K2S2TeZr [Cmcm] was studied in HSE06, where its computed lowest direct bandgap equals 1.68 eV, its computed band gap including spin-orbit coupling equals 1.64 eV and its computed direct gap Eg,dir with spin-orbit coupling included equals 1.64 eV.